Computed values

Ge2SeS [R3m] was studied in r²SCAN+rVV10, where its vibrational contribution to the entropy at 50 K equals 28.4 J/(mol K), its vibrational contribution to the entropy at 100 K equals 63.6 J/(mol K), its vibrational contribution to the entropy at 200 K equals 117.6 J/(mol K), its vibrational contribution to the entropy at 298 K equals 154.0 J/(mol K), its vibrational contribution to the entropy at 600 K equals 221.6 J/(mol K) and its vibrational contribution to the entropy at 1000 K equals 272.0 J/(mol K).
Within PBEsol+DMFT, C54 titanium digermanide (TiGe2) [Fddd] (under biaxial strain of +1% in the (001) plane, other dimensions fixed) is found to have a Sommerfeld coefficient γ of 2.832 mJ/(mol K²).